Calculated properties

| Crystal | Symmetry | Theory | Result |
|---|---|---|---|
| TlSr2Cu2AmO7 | Pmm2 | r²SCAN+U | magnitude of the Cu spin magnetic moment with spin-orbit coupling 0.54 μB; magnitude of the Am spin magnetic moment with spin-orbit coupling 5.21 μB |
| α-USi2 | - | r²SCAN | magnitude of the U spin magnetic moment with spin-orbit coupling 1.91 μB |